With r²SCAN, we obtain for Fe$_2$BiO [I4$_1$/amd, tetragonal] a ΔE$_{hull}$ of 403 meV per atom, a cohesive energy per atom of 3.93 eV per atom, an electronic density of states at the Fermi level N(E$_F$) of 0.45 per eV per atom, a band-structure Sommerfeld coefficient γ$_{band}$ of 4.28 mJ/(mol K²), a ρ$_{calc}$ of 7.88 g cm⁻³ and an energy of formation including the spin-orbit interaction of -0.305 eV per atom. Calculations on Sr$_{10}$InRu$_4$O$_{20}$ [I4/m, tetragonal] with r²SCAN yield a ΔE$_{hull}$ of 1 meV per atom, a cohesive energy per atom of 5.32 eV per atom, an electronic density of states at the Fermi level N(E$_F$) of 0.05 per eV per atom, a band-structure Sommerfeld coefficient γ$_{band}$ of 4.5 mJ/(mol K²) and a ρ$_{calc}$ of 5.79 g cm⁻³. With r²SCAN, we obtain for HfZrRhCu [F-43m] a ΔE$_{hull}$ of 88 meV per atom, a cohesive energy per atom of 5.81 eV per atom, an electronic density of states at the Fermi level N(E$_F$) of 0.78 per eV per atom, a band-structure Sommerfeld coefficient γ$_{band}$ of 7.40 mJ/(mol K²), a ρ$_{calc}$ of 10.47 g cm⁻³ and an energy of formation including the spin-orbit interaction of -0.471 eV per atom. Calculations on VCoRh [Cm] with r²SCAN yield a ΔE$_{hull}$ of 64 meV per atom, a cohesive energy per atom of 5.18 eV per atom, an electronic density of states at the Fermi level N(E$_F$) of 0.67 per eV per atom, a band-structure Sommerfeld coefficient γ$_{band}$ of 4.77 mJ/(mol K²) and a ρ$_{calc}$ of 9.38 g cm⁻³. Calculations on ω-Zr [P6/mmm] with r²SCAN yield a ΔE$_{hull}$ of 0.0 meV per atom, a cohesive energy per atom of 5.69 eV per atom, an electronic density of states at the Fermi level N(E$_F$) of 0.87 per eV per atom, a band-structure Sommerfeld coefficient γ$_{band}$ of 2.04 mJ/(mol K²) and a ρ$_{calc}$ of 6.55 g cm⁻³. Experimentally, it has a density of 6.59 g/cm³ (ω). Experimentally, Zr (P63/mmc) has a cohesive energy of 6.25 eV per atom (tabulated as surface binding energy, taken equal to cohesive energy) and a Sommerfeld coefficient of 2.8 mJ/(mol K²) (normal state, high-purity sample, low-temperature calorimetry). Calculations on MgSi [P2$_1$/m, monoclinic] with r²SCAN yield a ΔE$_{hull}$ of 120 meV per atom, a cohesive energy per atom of 3.22 eV per atom, an electronic density of states at the Fermi level N(E$_F$) of 0.21 per eV per atom, a band-structure Sommerfeld coefficient γ$_{band}$ of 0.98 mJ/(mol K²) and a ρ$_{calc}$ of 2.30 g cm⁻³. Calculations on Mn$_2$AlC [P6$_3$/mmc, hexagonal] with r²SCAN yield a ΔE$_{hull}$ of 0.0 meV per atom, a cohesive energy per atom of 4.62 eV per atom, an electronic density of states at the Fermi level N(E$_F$) of 0.33 per eV per atom, a band-structure Sommerfeld coefficient γ$_{band}$ of 3.12 mJ/(mol K²) and a ρ$_{calc}$ of 5.47 g cm⁻³. With r²SCAN, we obtain for CaMgRh4 [F-43m] a ΔE$_{hull}$ of 52 meV per atom, a cohesive energy per atom of 4.60 eV per atom, an electronic density of states at the Fermi level N(E$_F$) of 1.04 per eV per atom, a band-structure Sommerfeld coefficient γ$_{band}$ of 14.76 mJ/(mol K²) and a ρ$_{calc}$ of 7.88 g cm⁻³. With r²SCAN, we obtain for Mn [Cmcm, orthorhombic] a ΔE$_{hull}$ of 84 meV per atom, a cohesive energy per atom of 3.14 eV per atom, an electronic density of states at the Fermi level N(E$_F$) of 0.53 per eV per atom, a band-structure Sommerfeld coefficient γ$_{band}$ of 1.25 mJ/(mol K²) and a ρ$_{calc}$ of 6.10 g cm⁻³. Experiment gives Mn (I-43m) a cohesive energy of 2.98 eV per atom (sublimation energy), a Sommerfeld coefficient of 14 mJ/(mol K²) (low-temperature calorimetry) and a density of 7.32 g/cm³. With r²SCAN, we obtain for Ti$_7$Cr$_6$ [C2/m, monoclinic] a ΔE$_{hull}$ of 153 meV per atom, a cohesive energy per atom of 3.98 eV per atom, an electronic density of states at the Fermi level N(E$_F$) of 0.82 per eV per atom, a band-structure Sommerfeld coefficient γ$_{band}$ of 25.0 mJ/(mol K²) and a ρ$_{calc}$ of 5.42 g cm⁻³. With r²SCAN, we obtain for Sc$_4$RuSb [P2$_1$/m, monoclinic] a ΔE$_{hull}$ of 68 meV per atom, a cohesive energy per atom of 4.79 eV per atom, an electronic density of states at the Fermi level N(E$_F$) of 0.57 per eV per atom, a band-structure Sommerfeld coefficient γ$_{band}$ of 8.04 mJ/(mol K²), a ρ$_{calc}$ of 5.25 g cm⁻³ and an energy of formation including the spin-orbit interaction of -0.633 eV per atom. With r²SCAN, we obtain for Cu$_8$Ag [Immm, orthorhombic] a ΔE$_{hull}$ of 45 meV per atom, a cohesive energy per atom of 3.74 eV per atom, an electronic density of states at the Fermi level N(E$_F$) of 0.28 per eV per atom, a band-structure Sommerfeld coefficient γ$_{band}$ of 6.03 mJ/(mol K²) and a ρ$_{calc}$ of 9.37 g cm⁻³. Calculations on CrFeAl$_4$ [P4/mmm, tetragonal] with r²SCAN yield a ΔE$_{hull}$ of 45 meV per atom, a cohesive energy per atom of 3.94 eV per atom, an electronic density of states at the Fermi level N(E$_F$) of 0.10 per eV per atom, a band-structure Sommerfeld coefficient γ$_{band}$ of 1.44 mJ/(mol K²) and a ρ$_{calc}$ of 4.48 g cm⁻³. With r²SCAN, we obtain for Hf5RuZn4 [P4/mmm] a ΔE$_{hull}$ of 20 meV per atom, a cohesive energy per atom of 4.75 eV per atom, an electronic density of states at the Fermi level N(E$_F$) of 0.28 per eV per atom, a band-structure Sommerfeld coefficient γ$_{band}$ of 6.7 mJ/(mol K²), a ρ$_{calc}$ of 11.93 g cm⁻³ and an energy of formation including the spin-orbit interaction of -0.353 eV per atom. Calculations on ordered YAgGe$_{0.5}$Si$_{0.5}$ [P$\bar{6}$m2, hexagonal] with r²SCAN yield a ΔE$_{hull}$ of 67 meV per atom, a cohesive energy per atom of 4.37 eV per atom, an electronic density of states at the Fermi level N(E$_F$) of 0.23 per eV per atom, a band-structure Sommerfeld coefficient γ$_{band}$ of 1.65 mJ/(mol K²) and a ρ$_{calc}$ of 6.51 g cm⁻³. With r²SCAN, we obtain for Fe$_2$Sn [Pnma, orthorhombic] a ΔE$_{hull}$ of 196 meV per atom, a cohesive energy per atom of 4.00 eV per atom, an electronic density of states at the Fermi level N(E$_F$) of 0.75 per eV per atom, a band-structure Sommerfeld coefficient γ$_{band}$ of 5.31 mJ/(mol K²), a ρ$_{calc}$ of 8.50 g cm⁻³ and an energy of formation including the spin-orbit interaction of 0.197 eV per atom. Calculations on SrMg3Ir [P4/nmm] with r²SCAN yield a ΔE$_{hull}$ of 39 meV per atom, a cohesive energy per atom of 3.06 eV per atom, an electronic density of states at the Fermi level N(E$_F$) of 0.47 per eV per atom, a band-structure Sommerfeld coefficient γ$_{band}$ of 5.55 mJ/(mol K²), a ρ$_{calc}$ of 4.54 g cm⁻³ and an energy of formation including the spin-orbit interaction of -0.239 eV per atom. Calculations on LaMgGa$_2$ [Pnma, orthorhombic] with r²SCAN yield a ΔE$_{hull}$ of 24 meV per atom, a cohesive energy per atom of 3.44 eV per atom, an electronic density of states at the Fermi level N(E$_F$) of 0.42 per eV per atom, a band-structure Sommerfeld coefficient γ$_{band}$ of 4.00 mJ/(mol K²) and a ρ$_{calc}$ of 5.36 g cm⁻³. With r²SCAN, we obtain for Co$_5$Ga$_6$ [Immm, orthorhombic] a ΔE$_{hull}$ of 11 meV per atom, a cohesive energy per atom of 3.88 eV per atom, an electronic density of states at the Fermi level N(E$_F$) of 0.40 per eV per atom, a band-structure Sommerfeld coefficient γ$_{band}$ of 10.3 mJ/(mol K²) and a ρ$_{calc}$ of 8.68 g cm⁻³. Calculations on PdAgZn5 [Imma] with r²SCAN yield a ΔE$_{hull}$ of 58 meV per atom, a cohesive energy per atom of 2.23 eV per atom, an electronic density of states at the Fermi level N(E$_F$) of 0.28 per eV per atom, a band-structure Sommerfeld coefficient γ$_{band}$ of 4.62 mJ/(mol K²) and a ρ$_{calc}$ of 8.30 g cm⁻³. With r²SCAN, we obtain for CaY$_3$Ru [P2$_1$/m, monoclinic] a ΔE$_{hull}$ of 64 meV per atom, a cohesive energy per atom of 4.32 eV per atom, an electronic density of states at the Fermi level N(E$_F$) of 1.01 per eV per atom, a band-structure Sommerfeld coefficient γ$_{band}$ of 11.90 mJ/(mol K²) and a ρ$_{calc}$ of 4.50 g cm⁻³. Calculations on Gd$_3$Ni$_2$ [C2/m, monoclinic] with r²SCAN yield a ΔE$_{hull}$ of 0.0 meV per atom, a cohesive energy per atom of 4.53 eV per atom, an electronic density of states at the Fermi level N(E$_F$) of 0.84 per eV per atom, a band-structure Sommerfeld coefficient γ$_{band}$ of 9.85 mJ/(mol K²) and a ρ$_{calc}$ of 8.49 g cm⁻³. With r²SCAN, we obtain for cubic YbH$_2$ a ΔE$_{hull}$ of 0.0 meV per atom, a cohesive energy per atom of 2.94 eV per atom, an electronic density of states at the Fermi level N(E$_F$) of 1.13 per eV per atom, a band-structure Sommerfeld coefficient γ$_{band}$ of 7.98 mJ/(mol K²), a ρ$_{calc}$ of 8.19 g cm⁻³ and an energy of formation including the spin-orbit interaction of -0.727 eV per atom. Measurements on YbH2 (Pnma) find a formation enthalpy of -42.1 kcal/mol (298 K). Measurements on YbH2 (β) find a density of 8.02 g/cm³ (X-ray). With r²SCAN, we obtain for Ti$_6$Ni$_7$Zn$_{16}$ [Fm$\bar{3}$m, cubic] a ΔE$_{hull}$ of 68 meV per atom, a cohesive energy per atom of 3.14 eV per atom, an electronic density of states at the Fermi level N(E$_F$) of 0.59 per eV per atom, a band-structure Sommerfeld coefficient γ$_{band}$ of 40.3 mJ/(mol K²) and a ρ$_{calc}$ of 7.36 g cm⁻³. Calculations on Ti$_4$FeIr$_5$ [P4/mmm, tetragonal] with r²SCAN yield a ΔE$_{hull}$ of 86 meV per atom, a cohesive energy per atom of 6.66 eV per atom, an electronic density of states at the Fermi level N(E$_F$) of 0.78 per eV per atom, a band-structure Sommerfeld coefficient γ$_{band}$ of 18.3 mJ/(mol K²), a ρ$_{calc}$ of 13.7 g cm⁻³ and an energy of formation including the spin-orbit interaction of -0.750 eV per atom. With r²SCAN, we obtain for LaNb$_4$O$_6$ [P4/mmm, tetragonal] a ΔE$_{hull}$ of 81 meV per atom, a cohesive energy per atom of 6.89 eV per atom, an electronic density of states at the Fermi level N(E$_F$) of 0.38 per eV per atom, a band-structure Sommerfeld coefficient γ$_{band}$ of 9.9 mJ/(mol K²) and a ρ$_{calc}$ of 7.20 g cm⁻³. Calculations on Mg$_2$CrGa$_3$ [Cmcm, orthorhombic] with r²SCAN yield a ΔE$_{hull}$ of 0.0 meV per atom, a cohesive energy per atom of 2.76 eV per atom, an electronic density of states at the Fermi level N(E$_F$) of 0.26 per eV per atom, a band-structure Sommerfeld coefficient γ$_{band}$ of 3.60 mJ/(mol K²) and a ρ$_{calc}$ of 4.98 g cm⁻³. Calculations on Mn$_3$Ge$_2$ [R$\bar{3}$m, rhombohedral] with r²SCAN yield a ΔE$_{hull}$ of 64 meV per atom, a cohesive energy per atom of 3.61 eV per atom, an electronic density of states at the Fermi level N(E$_F$) of 0.41 per eV per atom, a band-structure Sommerfeld coefficient γ$_{band}$ of 4.80 mJ/(mol K²) and a ρ$_{calc}$ of 6.83 g cm⁻³. With r²SCAN, we obtain for Ca$_2$ScMn$_6$Si$_6$ [I4/mmm, tetragonal] a ΔE$_{hull}$ of 31 meV per atom, a cohesive energy per atom of 4.20 eV per atom, an electronic density of states at the Fermi level N(E$_F$) of 0.54 per eV per atom, a band-structure Sommerfeld coefficient γ$_{band}$ of 19.2 mJ/(mol K²) and a ρ$_{calc}$ of 4.11 g cm⁻³. With r²SCAN, we obtain for Hf$_3$Ni$_4$Si$_2$ [P$\bar{6}$2m, hexagonal] a ΔE$_{hull}$ of 77 meV per atom, a cohesive energy per atom of 5.92 eV per atom, an electronic density of states at the Fermi level N(E$_F$) of 0.83 per eV per atom, a band-structure Sommerfeld coefficient γ$_{band}$ of 17.64 mJ/(mol K²), a ρ$_{calc}$ of 10.64 g cm⁻³ and an energy of formation including the spin-orbit interaction of -0.699 eV per atom. Calculations on ZnGa$_5$Bi [P4/mmm, tetragonal] with r²SCAN yield a ΔE$_{hull}$ of 164 meV per atom, a cohesive energy per atom of 2.41 eV per atom, an electronic density of states at the Fermi level N(E$_F$) of 0.37 per eV per atom, a band-structure Sommerfeld coefficient γ$_{band}$ of 6.16 mJ/(mol K²), a ρ$_{calc}$ of 7.27 g cm⁻³ and an energy of formation including the spin-orbit interaction of 0.163 eV per atom. With r²SCAN, we obtain for Ba$_4$Ca$_5$ [I4/mmm, tetragonal] a ΔE$_{hull}$ of 36 meV per atom, a cohesive energy per atom of 2.03 eV per atom, an electronic density of states at the Fermi level N(E$_F$) of 0.90 per eV per atom, a band-structure Sommerfeld coefficient γ$_{band}$ of 19.08 mJ/(mol K²) and a ρ$_{calc}$ of 2.57 g cm⁻³.